Computed values

1. CsNa3O2 (C2/m, #12): MACE-MPA-0 (machine-learned potential) unit-cell volume (24 atoms) 500.0 Å³
2. Ag16InGa7Al8S32 (I-4, #82): r2SCANh unit-cell volume (128 atoms) 2756 Å³, volume per atom 21.53 Å³
3. delta-VN: PBEsol unit-cell volume (8 atoms) 67.60 Å³
4. CoPt (Imm2, #44): PBEsol unit-cell volume 206.9 Å³, number of atoms in the cell 16, volume per atom 12.93 Å³
5. Ca3PtBi2 (Pnma, #62): r2SCAN unit-cell volume (Z = 4) 699.1 Å³
6. Ga6SbN2As5 (Cm, #8): PET-OMat-S (machine-learned potential) unit-cell volume 574.5 Å³, number of formula units Z 2
7. Mn5HgTe6 (P3m1, #156): MACE-MPA-0 (machine-learned potential) unit-cell volume 407.9 Å³, number of formula units Z 1
8. Ga3AlN2As2 (Cm, #8): r2SCAN unit-cell volume 262.6 Å³, number of formula units Z 2, volume per atom 16.41 Å³
9. Sr2La (P4/nmm, #129): revTPSS unit-cell volume (6 atoms) 282.5 Å³
10. La2IrAg (R3m, #160): r2SCAN+rVV10 unit-cell volume (hexagonal axes) 341.8 Å³, number of formula units Z 3, volume per atom 28.48 Å³
11. BaSrV2O7 (C2): r2SCAN unit-cell volume (22 atoms) 380.7 Å³
12. C15 ScIr2: BEEF-vdW unit-cell volume 408.5 Å³, number of atoms in the cell 24, volume per atom 17.02 Å³
13. NbVC (P3m1): PBE unit-cell volume 37.78 Å³, number of formula units Z 1, volume per atom 12.59 Å³
14. Ba2Zn3Se (R-3m, #166): PBE unit-cell volume (hexagonal axes) 570.1 Å³, number of formula units Z 3
15. EuTaO3 (Pm-3m, #221): r2SCAN unit-cell volume (5 atoms) 65.25 Å³
16. W2Mo (Fmmm, #69): PBEsol unit-cell volume 186.9 Å³, number of atoms in the cell 12, volume per atom 15.57 Å³